DFT results

r2SCAN predicts that Sr2Ir3PtGa4 in P-4m2 has a convex hull distance ΔE_hull of 33 meV/atom, a cohesive energy (E_coh) of 4.91 eV atom⁻¹, a D(EF) of 0.37 per eV per atom, an unenhanced Sommerfeld coefficient γ of 8.7 mJ/(mol K²), a crystallographic density Dx of 10.67 g/cm³ and an E_form (SOC) of -0.684 eV atom⁻¹.

r2SCAN gives MgTiIr4Zn2 in P4/mmm a convex hull distance ΔE_hull of 31 meV/atom, a cohesive energy (E_coh) of 5.28 eV atom⁻¹, a D(EF) of 0.34 per eV per atom, an unenhanced Sommerfeld coefficient γ of 6.40 mJ/(mol K²), a crystallographic density Dx of 14.36 g/cm³ and an E_form (SOC) of -0.526 eV atom⁻¹.